First-principles data

sulvanite Cu3NbSe4 in P-43m, (100) surface, ending in half a plane of Cu over 2 Se by r2SCAN -> lowest empty surface level below the bottom of the conduction band 0.12 eV, isotropic part of the surface stress tensor (positive for tension) 0.0 N/m
AgMnPO4(0 1 0) surface in P-1, outermost layer Ag, subsurface O (out of AgO), Ag (out of AgO) and PO by r2SCAN+U -> lowest empty surface level below the bottom of the conduction band 0.12 eV, isotropic part of the surface stress tensor (positive for tension) 0.1 N/m
K6CdO4(11-20) surface in P6_3mc, outermost layer K (out of KO), subsurface O (out of KO) and K by r2SCAN -> lowest empty surface level below the bottom of the conduction band 0.78 eV, isotropic part of the surface stress tensor (positive for tension) 0.1 N/m
Y2Co(SO4)2(TeO3)2 in P-1, (001) surface, ending in half a plane of Co over O by r2SCAN+U -> lowest empty surface level below the bottom of the conduction band 0.97 eV, isotropic part of the surface stress tensor (positive for tension) -0.1 N/m